DFT results

trigonal LiCu3AlSbO6 [P312, no. 149]; DFT (r2SCAN); unit cell volume (Z = 2): 264.5 Å³
Zr2S [P63/mmc]; SCAN; unit-cell volume: 122.1 Å³; number of formula units Z: 2
NiGa2Se4 [I-4]; DFT-PBEsol; unit cell volume (14 atoms): 311.3 Å³
m-GaTe; revTPSS; unit-cell volume (Z = 12): 766.3 Å³; volume per atom: 31.93 Å³